HfZr₅N₆(112̄0) surface in P6₃/mcm, hexagonal; DFT (PBEsol); WF: 3.14 eV
tetragonal LaC2 in I4/mmm, (110) surface; r2SCAN meta-GGA; WF: 2.20 eV
CrIr₃(111) surface in Pm3̄m, cubic, 8.7 Å film; BLYP (remark: doubtful); WF: 4.74 eV
Ba₂CuN₂(100) surface in I4/mmm, tetragonal, 4.0 Å film; HSE06 hybrid DFT; WF: 1.64 eV
CsAu₂Bi₂(103) surface in C2/m, monoclinic; r2SCAN+rVV10; WF: 3.41 eV
Y6RuRh5 in Cmmm, (010) surface, 14.3 Å film; HSE06 hybrid DFT; WF: 3.45 eV
ZrZn(100) surface in Pm3̄m, cubic, Zn termination above Zr; r2SCAN meta-GGA; WF: 4.23 eV
YCo₃B₂(112̄0) surface in P6/mmm, hexagonal, 2 Co termination above YCoB₂; r2SCAN meta-GGA; WF: 4.21 eV